Computed values

Calculations on a nanosheet of Sb4SeTe5 with PET-MAD-S 1.6 (machine-learned potential) yield a softest optical mode frequency at q = 0 (negative if unstable) of 37.93 cm⁻¹.

Calculations on CuNa2Sb (Cmcm) with r2SCAN+rVV10 yield an electron DOS mass of 0.41 m₀, a m*_e along the lightest axis of 0.20 m₀, an electron effective mass in the heaviest direction of 0.72 m₀, an energy separation to the next conduction band at the CBM of 0.09 eV, a hole density-of-states effective mass of 0.59 m₀ and an effective hole mass m_h* along the direction of smallest mass of 0.43 m₀.

With GGA-PBE, we obtain for CuLi9O10 (C2/m) a ΔE_f of -1.32 eV atom⁻¹.

Calculations on orthorhombic S2Si (biaxially strained by +2.4% in the (001) plane) with PBE+D3(BJ) yield a distance from silicon to the furthest atom in its first coordination sphere of 2.143 angstrom and a (001) out-of-plane strain of -0.015 %.

Calculations on Ca3GeTe4 (R3m) with r2SCAN+rVV10 yield a CBM effective mass of 0.33 m₀.

With r2SCAN+U, we obtain for Co3Mn2Na4O10 (P-1) a density of 4.65 g/cc and an energy above the convex hull of competing phases of 35 meV per atom.

With r2SCAN meta-GGA, we obtain for CsLuO4RbY (Pmm2) a density of 6.54 g/cc, an energy above the convex hull of competing phases of 9 meV per atom and an energy of cohesion of 5.57 eV atom⁻¹.

Calculations on rock-salt CaSe (biaxially strained by -1% in the (001) plane) with GGA-PBEsol yield a reciprocal of the direction-averaged inverse hole effective mass of 0.372 m₀, an elastic strain energy of 2.251 meV per atom and an average in-plane stress (tensile positive) of -1.408 GPa.

With r2SCAN+rVV10, we obtain for As4S4Se (C2/c) a density of 3.56 g/cc and an energy of cohesion of 3.15 eV atom⁻¹.

With r2SCAN meta-GGA, we obtain for BiPtOsO6 (P312) a density of 9.72 g/cc and an energy of cohesion of 4.67 eV atom⁻¹.

With DFT-LDA, we obtain for rock-salt CaS (Fm-3m) (under 3 GPa) a CBM effective mass of 0.35 m₀.

Calculations on Cl6MnPdRb2 (P4/mmm) (transition: Néel) with PBE force theorem, Monte Carlo yield a Néel temperature T_N from force-theorem exchange parameters of 435 K.

With r2SCAN meta-GGA, we obtain for IInPbSe (P63mc) a V/N of 35.1 Å3/atom.

Calculations on L21 GaPd2Sc with DFT-LDA yield a bulk modulus B_0 of 162 GPa.

With GGA-PBE, we obtain for vacancy-ordered double perovskite Cl6Cs2Sn a ΔE_f of -1.57 eV atom⁻¹.

With GGA-PBEsol, we obtain for Ca5Cu6Si6Y7 (P-3m1) a ΔE_f of -0.52 eV atom⁻¹.

With r2SCAN meta-GGA, we obtain for gamma-GaSe (R3m) a largest principal effective mass of holes of 2.35 m₀, a hole density-of-states effective mass of 1.18 m₀, a vertical energy spacing from the valence band edge to the next band below of 1.14 eV and a smallest energy separation to the next band among states near the valence band maximum of 1.06 eV. Experiment gives GaSe (phase not stated) a hole mass of 0.5 m_e (density-of-states, approximate value, p-type, Hall constant).

Calculations on Cu3Pt (Pm-3m) (under 3 GPa) with r2SCAN+rVV10 (remark: doubtful) yield a N(E) within ~0.2 eV of E_F of 0.423 states/eV per atom and a mean Fermi speed of 5.593 10⁵ m/s.

Calculations on a nanosheet of O4Sn3Zn (Amm2) (2 monolayers) with MACE-MPA-0+D3(BJ) (machine-learned potential) yield a cleavage energy E_cl of 0.50 J/m².

Calculations on AsFeS (P21) with r2SCAN meta-GGA yield a total (electronic + ionic) dielectric constant of 27.4.

Calculations on Ba2LaO6Sb (R-3) with GGA-PBEsol (remark: doubtful: the cell is unstable against strain in DFT) yield a c11 of 171.3 GPa, a c12 of 133.7 GPa, a c13 of 92.38 GPa, a c33 of 175.4 GPa and a c44 of 25.59 GPa.

Calculations on Al3NNi (Pm-3m) (lattice fixed to that of Fe3NiN) with GGA-PBEsol yield a maximum atom-resolved spin moment of 0.000 Bohr magnetons.

With GGA-PBEsol, we obtain for 2H-CSi (P63mc) (biaxially strained by +1% in the (0001) plane) a cell parameter a of 3.106 angstrom, a lattice parameter c of 5.037 angstrom, a density of 3.164 g/cc, an avg. NN distance r_NN of 1.897 angstrom, a minimum distance from Si to its nearest neighbors of 1.897 angstrom and a distance from silicon to the furthest atom in its first coordination sphere of 1.899 angstrom. Experimentally, unstrained CSi (2H wurtzite, P63mc) has a density of 3.2 g/cm³ (single crystal, X-ray density, X-ray diffraction). Experimentally, unstrained CSi (α, wurtzite, P63mc) has a = 3.081, c = 5.039 Å.

With GGA-PBE, we obtain for Ga3Al4As7 (R3m) (R3m order with 29% unlike pairs) a cell parameter a of 4.059 angstrom, a lattice parameter c of 69.54 angstrom, a density of 4.225 g/cc and an avg. NN distance r_NN of 2.483 angstrom.

With GGA-PBE, we obtain for FeH6HfNa (F-43m) (spin polarization neglected) a V/N of 7.6 Å3/atom.

With r2SCAN+U, we obtain for Mg2O3V (C2/m) a net magnetization of 0.00 μB/atom.

Calculations on cubic K2SiF6 (Fm-3m) (+3% uniaxial strain along [111]) with GGA-PBEsol yield a total (electronic + ionic) dielectric constant of 6.5.

Calculations on phoenicochroite (CrO5Pb2) with r2SCAN+rVV10 yield a net magnetization of 0.00 μB/atom.

Calculations on Br6Cs2HgSr (I4/m) with r2SCAN+rVV10 yield a V/N of 36.9 Å3/atom.

With r2SCAN meta-GGA, we obtain for FNaSe2V2 (I4mm) a site magnetic moment (max.) of 2.05 Bohr magnetons, a magnetisation μ_0M of 0.00 T and an energetic preference for ferromagnetism over the lowest-lying alternative ordering of -342 meV per magnetic atom.

Calculations on O3W (P6mm) with r2SCAN meta-GGA yield a density of 6.34 g/cc, an energy above the convex hull of competing phases of 19 meV per atom and an energy of cohesion of 6.42 eV atom⁻¹. Measurements on O3W (P21/c) find a density of 7.29 g/cm³ (298 K) and a cohesive energy of 2439.8 kJ/mol, or 6.3217 eV per atom (atomisation enthalpy at 298 K).

Calculations on O21S6Sb2 (P-1) with r2SCAN+rVV10 yield a net magnetization of 0.00 μB/atom.